First-principles data

1. AgSb4Te7 [P-3m1, #164]: r2SCAN+rVV10 Drude plasma energy ħΩ_p 2.02 eV, Fermi velocity vF (rms) 3.66 ×10⁵ m/s, figure of merit ρ0λ 47.8 ×10⁻¹⁶ Ω m², minimum plasma energy ħω_p 1.39 eV, largest principal value of ωp 2.27 eV, resistivity–mean free path product along the best axis 39.4 ×10⁻¹⁶ Ω m²
2. La5Tc2O12 (lanthanum technetium oxide) [C2/m, #12]: r2SCAN meta-GGA 5d orbital population per La atom (occupied states) 1.1, La 5d-band center vs. VBM (occupied states) -3.26 eV, 4f orbital population per La atom (occupied states) 0.2, La 4f-band center vs. VBM (occupied states) -2.33 eV, 4d orbital population per Tc atom (occupied states) 4.7, Tc 4d-band center vs. VBM (occupied states) -4.02 eV
3. FeSeS [P213, #198]: r2SCAN meta-GGA B/G 1.12, vl 6.90 km/s, shear sound velocity 4.41 km/s, average elastic wave velocity vm 4.85 km/s, ΘD 591 K, κL,min 1.5 W/m-K
4. Cs2LiMnCl6 (cesium lithium manganese chloride) [C2/m, #12]: r2SCAN+U+rVV10 shifted to the HSE06 gap calculated optical absorption onset relative to Eg 0.13 eV, absorption threshold for vertical transitions at α = 10 μm⁻¹ 2.69 eV, coefficient of direct absorption for 589 nm light 1.8 per μm, ideal solar cell efficiency for a 0.5 μm thick absorber with direct absorption only 18.3 %